crystal; case; functional; remark; effective U for charge state +1 [eV]; effective U for charge state 0 [eV]
amorphous Ca0.1Mg0.1Si0.2O0.6; Cr_Mg, mean value for the sites sampled; DFT-HSE06; "this method failed its lab check; a learned potential made the glass; HSE06 spreads holes too much in silica"; 2.12; 2.44